Simulation summary

At the GGA-PBEsol level, CaHgPH (P63mc) shows a unit-cell volume of 147.0 Å³, a number of atoms in the cell of 8 and a volume per atom of 18.37 Å³.